Calculated properties

1. MnFe5Ni2 (I4/mmm): WC (remark: another spin order may be lower) magnetic moment 17.04 μB/formula unit
2. PdNiAg$_{2}$ (Pmmm): PBE magnetic moment 0.47 μB/formula unit
3. Mn$_{3}$Ni$_{2}$RhP$_{3}$ (Amm2): r2SCAN magnetic moment 0.00 μB/formula unit
4. ThO$_{2}$ (Fm$\bar{3}$m): r2SCAN magnetic moment 0.00 μB/formula unit
5. CsTl4BrF4 (P2/m): PBEsol magnetic moment 0.00 μB/formula unit
6. CsHf$_{6}$GaSi$_{9}$Te$_{2}$ (P$\bar{4}$m2): r2SCAN+rVV10 magnetic moment 0.00 μB/formula unit
7. Ti$_{2}$W$_{4}$Tc (R$\bar{3}$m): r2SCAN magnetic moment 0.00 μB/formula unit
8. Nb$_{2}$Os$_{3}$Si (P6$_{3}$/mmc): r2SCAN magnetic moment 0.00 μB/formula unit
9. YCo$_{2}$Sb$_{2}$ (I4/mmm): LDA magnetic moment 1.31 μB/formula unit
10. BaIn$_{2}$Ge$_{2}$ (Pnma): r2SCAN magnetic moment 0.00 μB/formula unit
11. CrCoGe (Cmcm): PBEsol (remark: another spin order may be lower) magnetic moment 2.23 μB/formula unit
12. Ga$_{3}$Ge$_{2}$As$_{3}$ (I2$_{1}$3): r2SCAN+rVV10 magnetic moment 0.00 μB/formula unit
13. Pb$_{2}$TiTaO$_{6}$ (P4/mmm): SCAN (remark: doubtful; another spin order may be lower) magnetic moment 0.73 μB/formula unit
14. EuHgPb (P6$_{3}$mc): PBEsol+U (remark: other calculations of this phase find no net moment) magnetic moment 7.06 μB/formula unit
15. Co$_{2}$VSi (P4/mmm): r2SCAN magnetic moment 0.00 μB/formula unit
16. YTa$_{3}$C$_{4}$ (P4/mmm): r2SCAN magnetic moment 0.00 μB/formula unit
17. SrV$_{2}$P$_{4}$O$_{14}$ (P$\bar{1}$): PBEsol+U magnetic moment 4.00 μB/formula unit
18. V$_{3}$GaN (Cmcm): r2SCAN (remark: the magnetic order is undecided) magnetic moment 0.00 μB/formula unit
19. Fe5CoTe6 (P-3m1): r2SCAN (remark: another spin order may be lower) magnetic moment 14.10 μB/formula unit
20. MnNb2O3 (P4/mmm): PBEsol magnetic moment 0.00 μB/formula unit
21. Cs2NaUOF5 (I4mm): r2SCAN+U magnetic moment 2.0 μB/formula unit
22. AuCoCl$_{3}$ (Cmc2$_{1}$): TASK (remark: another spin order may be lower) magnetic moment 3.00 μB/formula unit
23. ScAl3F12 (R-3c): r2SCAN magnetic moment 0.00 μB/formula unit
24. AgBi$_{2}$As (P4mm): r2SCAN magnetic moment 0.00 μB/formula unit
25. Cu$_{2}$MnSn (Fm$\bar{3}$m): r2SCAN magnetic moment 4.14 μB/formula unit
26. LiSr$_{2}$AlSi$_{2}$ (Pmc2$_{1}$): r2SCAN magnetic moment 0.00 μB/formula unit
27. Mg$_{27}$Cd$_{8}$PoTe$_{36}$ (Pm): HSEsol magnetic moment 0.00 μB/formula unit
28. LaBN$_{2}$ (P$\bar{1}$): r2SCAN+rVV10 magnetic moment 0.00 μB/formula unit
29. HfNb$_{2}$MoO$_{6}$ (R3): r2SCAN+D3(BJ) (remark: another spin order may be lower) magnetic moment 2.0 μB/formula unit
30. ErCoGe$_{2}$ (Cmcm): r2SCAN (remark: 4f moments left out) magnetic moment 0.00 μB/formula unit
31. FeVMoO$_{7}$ (P$\bar{1}$): r2SCAN+U magnetic moment 0.00 μB/formula unit
32. jeppeite (K2Ti6O13) (C2/m): r2SCAN+rVV10 magnetic moment 0.00 μB/formula unit